DFT results

| formula | space group | functional | result |
|---|---|---|---|
| As₅Ba₂In₅ | Pnma | r2SCAN+rVV10 | band centre from the valence band top (filled shells, As 4s) -10.76 eV; electrons per atom (filled shells, As 4p) 4.1; band centre from the valence band top (filled shells, As 4p) -2.77 eV |
| Br₆CdGa₂ | C2/c | r2SCAN+rVV10 | band centre from the valence band top (filled shells, Br 4p) -1.82 eV |